formula  space group  functional  remark  result
TlMo3Te3  P6_3/m  HSE06 with spin–orbit coupling  -  intrinsic Seebeck coefficient at 300 K 25 μV K⁻¹; intrinsic Seebeck coefficient at 600 K 8 μV K⁻¹; intrinsic Seebeck coefficient at 900 K 1 μV K⁻¹
zirconium nickel stannide half-Heusler  -  r2SCAN with spin–orbit coupling  The undoped crystal's own electrons and holes change the coefficient by 10 μV/K or more up to 10¹⁸ per cm³ at 600 K and up to 10²⁰ at 900 K, and the second set's often at heavier doping and lower temperature too. Those values, of which some even have their sign reversed, hang on the gap, and on giving electrons and holes the same relaxation time. HSE06 gives these bands a gap of 0.58 eV  intrinsic Seebeck coefficient at 300 K -253 μV K⁻¹; intrinsic Seebeck coefficient at 600 K -138 μV K⁻¹; intrinsic Seebeck coefficient at 900 K -113 μV K⁻¹
SbSeS5  P1  r2SCAN with spin–orbit coupling  -  intrinsic Seebeck coefficient at 900 K -654 μV K⁻¹
Ag2CdSnTe2Se2  Fmm2  r2SCAN with spin–orbit coupling  The undoped crystal's own electrons and holes change the coefficient by 10 μV/K or more up to 10¹⁹ per cm³ at 300 K, up to 10²⁰ at 600 K and up to 10²⁰ at 900 K, and the second set's often at heavier doping and lower temperature too. Those values, of which some even have their sign reversed, hang on the gap, and on giving electrons and holes the same relaxation time. r2SCAN usually makes a gap too narrow. HSE06 gives these bands a gap of 0.35 eV  intrinsic Seebeck coefficient at 300 K -34 μV K⁻¹; intrinsic Seebeck coefficient at 600 K -33 μV K⁻¹; intrinsic Seebeck coefficient at 900 K -37 μV K⁻¹
HgCd2Te3  Cc  HSE06 with spin–orbit coupling  -  intrinsic Seebeck coefficient at 600 K -439 μV K⁻¹; intrinsic Seebeck coefficient at 900 K -284 μV K⁻¹
BiInTe2  R3m  HSE06 with spin–orbit coupling  -  Seebeck coefficient Sa of the undoped material at 600 K 34 μV K⁻¹; Seebeck coefficient Sa of the undoped material at 900 K 27 μV K⁻¹; thermoelectric power of the undoped crystal parallel to the c axis at 900 K -4 μV K⁻¹
NbO2 (niobium(IV) oxide)  C2/m  HSE06 with spin–orbit coupling  -  Seebeck coefficient α without doping (third most conductive axis, T = 300 K) 77 μV K⁻¹; Seebeck coefficient α without doping (third most conductive axis, T = 600 K) -19 μV K⁻¹; Seebeck coefficient α without doping (third most conductive axis, T = 900 K) -60 μV K⁻¹
Ca4SbPO  I4mm  HSE06 with spin–orbit coupling  -  intrinsic Seebeck coefficient at 900 K -264 μV K⁻¹
Cu2HgSiTe3Se  Cm  r2SCAN with spin–orbit coupling  The undoped crystal's own electrons and holes change the coefficient by 10 μV/K or more up to 10¹⁸ per cm³ at 300 K, up to 10¹⁹ at 600 K and up to 10²⁰ at 900 K, and the second set's often at heavier doping and lower temperature too. Those values, of which some even have their sign reversed, hang on the gap, and on giving electrons and holes the same relaxation time. r2SCAN usually makes a gap too narrow. HSE06 gives these bands a gap of 0.59 eV  intrinsic Seebeck coefficient at 300 K -53 μV K⁻¹; intrinsic Seebeck coefficient at 600 K -62 μV K⁻¹; intrinsic Seebeck coefficient at 900 K -66 μV K⁻¹
Y3Pd2Si3  Cmcm  r2SCAN with spin–orbit coupling  The undoped crystal's own electrons and holes change the coefficient by 10 μV/K or more up to 10²¹ per cm³ at 300 K, up to 10²¹ at 600 K and up to 10²¹ at 900 K, and the second set's often at heavier doping and lower temperature too. Those values hang on the overlap, and on giving electrons and holes the same relaxation time. HSE06 gives these bands no gap  thermoelectric power of the undoped crystal parallel to the c axis at 300 K -3 μV K⁻¹
Zr2TeS3  C2/m  HSE06 with spin–orbit coupling  -  intrinsic thermopower along the most conductive direction at 300 K 593 μV K⁻¹; intrinsic thermopower along the most conductive direction at 600 K 317 μV K⁻¹; intrinsic thermopower along the most conductive direction at 900 K 214 μV K⁻¹; zero-doping Seebeck coefficient at 900 K in the second most conductive principal direction -26 μV K⁻¹
ZnSnSbAs  Cc  r2SCAN with spin–orbit coupling  The undoped crystal's own electrons and holes change the coefficient by 10 μV/K or more up to 10¹⁸ per cm³ at 300 K, up to 10¹⁹ at 600 K and up to 10¹⁹ at 900 K, and the second set's often at heavier doping and lower temperature too. Those values, of which some even have their sign reversed, hang on the gap, and on giving electrons and holes the same relaxation time. r2SCAN usually makes a gap too narrow. HSE06 gives these bands a gap of 0.45 eV  intrinsic Seebeck coefficient at 300 K -129 μV K⁻¹; intrinsic Seebeck coefficient at 600 K -105 μV K⁻¹; intrinsic Seebeck coefficient at 900 K -113 μV K⁻¹
Hg2SnSiP4  I-4  r2SCAN with spin–orbit coupling  The undoped crystal's own electrons and holes change the coefficient by 10 μV/K or more up to 10¹⁸ per cm³ at 900 K, and the second set's often at heavier doping and lower temperature too. Those values hang on the gap, and on giving electrons and holes the same relaxation time. r2SCAN usually makes a gap too narrow. HSE06 gives these bands a gap of 1.17 eV  Seebeck coefficient Sa of the undoped material at 600 K -454 μV K⁻¹; Seebeck coefficient Sa of the undoped material at 900 K -300 μV K⁻¹; thermoelectric power of the undoped crystal parallel to the c axis at 600 K -411 μV K⁻¹; thermoelectric power of the undoped crystal parallel to the c axis at 900 K -264 μV K⁻¹
Fe2P-type Pd2Ge  -  r2SCAN with spin–orbit coupling  The undoped crystal's own electrons and holes change the coefficient by 10 μV/K or more up to 10²¹ per cm³ at 300 K, up to 10²¹ at 600 K and up to 10²¹ at 900 K, and the second set's often at heavier doping and lower temperature too. Those values hang on the overlap, and on giving electrons and holes the same relaxation time. HSE06 gives these bands no gap  Seebeck coefficient Sa of the undoped material at 300 K 3 μV K⁻¹; Seebeck coefficient Sa of the undoped material at 600 K 5 μV K⁻¹; Seebeck coefficient Sa of the undoped material at 900 K 8 μV K⁻¹; thermoelectric power of the undoped crystal parallel to the c axis at 300 K 4 μV K⁻¹; thermoelectric power of the undoped crystal parallel to the c axis at 600 K 8 μV K⁻¹; thermoelectric power of the undoped crystal parallel to the c axis at 900 K 12 μV K⁻¹
Ga2AlTe3  C2/m  r2SCAN with spin–orbit coupling  -  intrinsic Seebeck coefficient at 900 K -111 μV K⁻¹
AgPtAsS2  Cmc2_1  HSE06 with spin–orbit coupling  -  intrinsic Seebeck coefficient at 600 K -176 μV K⁻¹; intrinsic Seebeck coefficient at 900 K -139 μV K⁻¹
WCoB  Pnma  r2SCAN with spin–orbit coupling  The undoped crystal's own electrons and holes change the coefficient by 10 μV/K or more up to 10²¹ per cm³ at 300 K, up to 10²¹ at 600 K and up to 10²¹ at 900 K, and the second set's often at heavier doping and lower temperature too. Those values, of which some even have their sign reversed, hang on the overlap, and on giving electrons and holes the same relaxation time. r2SCAN can close a real gap. HSE06 gives these bands no gap  thermoelectric power of the undoped crystal parallel to the c axis at 300 K 10 μV K⁻¹; thermoelectric power of the undoped crystal parallel to the c axis at 600 K 10 μV K⁻¹; thermoelectric power of the undoped crystal parallel to the c axis at 900 K 8 μV K⁻¹
HfIr3B4  P6_3/m  HSE06 with spin–orbit coupling  -  intrinsic Seebeck coefficient at 300 K 8 μV K⁻¹; intrinsic Seebeck coefficient at 600 K 6 μV K⁻¹; intrinsic Seebeck coefficient at 900 K 2 μV K⁻¹
CaRh2B2  Fddd  HSE06 with spin–orbit coupling  -  Seebeck coefficient Sa of the undoped material at 300 K -19 μV K⁻¹; Seebeck coefficient Sa of the undoped material at 600 K -33 μV K⁻¹; Seebeck coefficient Sa of the undoped material at 900 K -44 μV K⁻¹; intrinsic b-axis thermopower at 300 K 9 μV K⁻¹; intrinsic b-axis thermopower at 600 K 20 μV K⁻¹; intrinsic b-axis thermopower at 900 K 32 μV K⁻¹
Zr2InC MAX phase  -  r2SCAN with spin–orbit coupling  The undoped crystal's own electrons and holes change the coefficient by 10 μV/K or more up to 10²¹ per cm³ at 300 K, up to 10²¹ at 600 K and up to 10²¹ at 900 K, and the second set's often at heavier doping and lower temperature too. Those values hang on the overlap, and on giving electrons and holes the same relaxation time. r2SCAN can close a real gap. HSE06 gives these bands no gap  Seebeck coefficient Sa of the undoped material at 300 K 5 μV K⁻¹; Seebeck coefficient Sa of the undoped material at 600 K 10 μV K⁻¹; Seebeck coefficient Sa of the undoped material at 900 K 15 μV K⁻¹; thermoelectric power of the undoped crystal parallel to the c axis at 300 K -18 μV K⁻¹; thermoelectric power of the undoped crystal parallel to the c axis at 600 K -22 μV K⁻¹; thermoelectric power of the undoped crystal parallel to the c axis at 900 K -27 μV K⁻¹
Sc3AsTe3  P2_1/m  r2SCAN with spin–orbit coupling  The undoped crystal's own electrons and holes change the coefficient by 10 μV/K or more up to 10²⁰ per cm³ at 300 K, up to 10²¹ at 600 K and up to 10²¹ at 900 K, and the second set's often at heavier doping and lower temperature too. Those values, of which some even have their sign reversed, hang on the overlap, and on giving electrons and holes the same relaxation time. r2SCAN can close a real gap  Seebeck coefficient α without doping (third most conductive axis, T = 300 K) -8 μV K⁻¹; Seebeck coefficient α without doping (third most conductive axis, T = 600 K) -22 μV K⁻¹; Seebeck coefficient α without doping (third most conductive axis, T = 900 K) -40 μV K⁻¹
LiAsSe2  Cc  HSE06 with spin–orbit coupling  -  intrinsic thermopower along the most conductive direction at 600 K -648 μV K⁻¹; intrinsic thermopower along the most conductive direction at 900 K -490 μV K⁻¹; zero-doping Seebeck coefficient at 600 K in the second most conductive principal direction -30 μV K⁻¹; zero-doping Seebeck coefficient at 900 K in the second most conductive principal direction -134 μV K⁻¹; Seebeck coefficient α without doping (third most conductive axis, T = 600 K) 611 μV K⁻¹; Seebeck coefficient α without doping (third most conductive axis, T = 900 K) 393 μV K⁻¹
CaCl2-type platinic oxide  -  r2SCAN with spin–orbit coupling  The undoped crystal's own electrons and holes change the coefficient by 10 μV/K or more up to 10¹⁸ per cm³ at 600 K and up to 10²⁰ at 900 K, and the second set's often at heavier doping and lower temperature too. Those values, of which some even have their sign reversed, hang on the gap, and on giving electrons and holes the same relaxation time. r2SCAN usually makes a gap too narrow. HSE06 gives these bands a gap of 2.04 eV  Seebeck coefficient Sa of the undoped material at 600 K 9 μV K⁻¹; Seebeck coefficient Sa of the undoped material at 900 K -51 μV K⁻¹; intrinsic b-axis thermopower at 600 K 164 μV K⁻¹; intrinsic b-axis thermopower at 900 K -33 μV K⁻¹; thermoelectric power of the undoped crystal parallel to the c axis at 600 K -232 μV K⁻¹; thermoelectric power of the undoped crystal parallel to the c axis at 900 K -263 μV K⁻¹
Ba3MgGe2  Ibam  HSE06 with spin–orbit coupling  -  Seebeck coefficient Sa of the undoped material at 300 K -368 μV K⁻¹; Seebeck coefficient Sa of the undoped material at 600 K -242 μV K⁻¹; Seebeck coefficient Sa of the undoped material at 900 K -191 μV K⁻¹; intrinsic b-axis thermopower at 300 K -106 μV K⁻¹; intrinsic b-axis thermopower at 600 K -117 μV K⁻¹; intrinsic b-axis thermopower at 900 K -144 μV K⁻¹
BeAs2  C2/c  r2SCAN with spin–orbit coupling  The undoped crystal's own electrons and holes change the coefficient by 10 μV/K or more up to 10¹⁸ per cm³ at 600 K and up to 10¹⁹ at 900 K, and the second set's often at heavier doping and lower temperature too. Those values hang on the gap, and on giving electrons and holes the same relaxation time. r2SCAN usually makes a gap too narrow. HSE06 gives these bands a gap of 0.92 eV  intrinsic Seebeck coefficient at 300 K 116 μV K⁻¹; intrinsic Seebeck coefficient at 600 K 27 μV K⁻¹; intrinsic Seebeck coefficient at 900 K 20 μV K⁻¹
orthorhombic copper(II) sulphide  Cmcm  r2SCAN with spin–orbit coupling  The undoped crystal's own electrons and holes change the coefficient by 10 μV/K or more up to 10²¹ per cm³ at 300 K, up to 10²¹ at 600 K and up to 10²¹ at 900 K, and the second set's often at heavier doping and lower temperature too. Those values hang on the overlap, and on giving electrons and holes the same relaxation time. r2SCAN can close a real gap. HSE06 gives these bands no gap  intrinsic Seebeck coefficient at 300 K 8 μV K⁻¹; intrinsic Seebeck coefficient at 600 K 16 μV K⁻¹; intrinsic Seebeck coefficient at 900 K 24 μV K⁻¹
Cu2B2SeS3  C2  r2SCAN with spin–orbit coupling  -  intrinsic thermopower along the most conductive direction at 900 K -298 μV K⁻¹; zero-doping Seebeck coefficient at 900 K in the second most conductive principal direction -543 μV K⁻¹; Seebeck coefficient α without doping (third most conductive axis, T = 900 K) -704 μV K⁻¹
β-plumbic oxide  -  HSE06 with spin–orbit coupling  -  intrinsic Seebeck coefficient at 300 K -58 μV K⁻¹; intrinsic Seebeck coefficient at 600 K -35 μV K⁻¹; intrinsic Seebeck coefficient at 900 K -30 μV K⁻¹
NbIrSi  Pnma  HSE06 with spin–orbit coupling  -  Seebeck coefficient Sa of the undoped material at 300 K -3 μV K⁻¹; Seebeck coefficient Sa of the undoped material at 600 K -4 μV K⁻¹; Seebeck coefficient Sa of the undoped material at 900 K -2 μV K⁻¹; intrinsic b-axis thermopower at 300 K -5 μV K⁻¹; intrinsic b-axis thermopower at 600 K -12 μV K⁻¹; intrinsic b-axis thermopower at 900 K -14 μV K⁻¹
Ti3Pt4Sb4  I-42m  r2SCAN with spin–orbit coupling  The undoped crystal's own electrons and holes change the coefficient by 10 μV/K or more up to 10¹⁹ per cm³ at 900 K, and the second set's often at heavier doping and lower temperature too. Those values hang on the gap, and on giving electrons and holes the same relaxation time. HSE06 gives these bands a gap of 1.37 eV  intrinsic Seebeck coefficient at 600 K 46 μV K⁻¹; intrinsic Seebeck coefficient at 900 K 74 μV K⁻¹
NaInSe2  R-3m  r2SCAN with spin–orbit coupling  -  intrinsic Seebeck coefficient at 900 K -428 μV K⁻¹
alpha-stannous sulfide  Pnma  r2SCAN with spin–orbit coupling  The undoped crystal's own electrons and holes change the coefficient by 10 μV/K or more up to 10¹⁸ per cm³ at 600 K and up to 10¹⁹ at 900 K, and the second set's often at heavier doping and lower temperature too. Those values hang on the gap, and on giving electrons and holes the same relaxation time. r2SCAN usually makes a gap too narrow. HSE06 gives these bands a gap of 0.66 eV  Seebeck coefficient Sa of the undoped material at 300 K -69 μV K⁻¹; Seebeck coefficient Sa of the undoped material at 600 K -34 μV K⁻¹; Seebeck coefficient Sa of the undoped material at 900 K -24 μV K⁻¹; intrinsic b-axis thermopower at 300 K 300 μV K⁻¹; intrinsic b-axis thermopower at 600 K 183 μV K⁻¹; intrinsic b-axis thermopower at 900 K 138 μV K⁻¹